Computed values

DFT-r2SCAN run on YMo6Se8 (R-3) finished: M_tot per f.u. = 0.00 μB
DFT-r2SCAN run on cubic LaYAl4 (#216) finished: M_tot per f.u. = 0.00 μB
DFT-r2SCAN run on CaAg4MgO4 (P-3m1) (remark: the magnetic order is undecided) finished: M_tot per f.u. = 0.57 μB
rev-vdW-DF2 run on Ba2CaO3 (P-3m1) finished: M_tot per f.u. = 0.00 μB